First-principles data

1. Cr3Rh13 [Amm2, orthorhombic], at 16 GPa: DFT (PBEsol) (remark: doubtful) longest Rh–neighbour distance in the first coordination sphere 2.698 Å, (V − V0)/V0 -5.016 %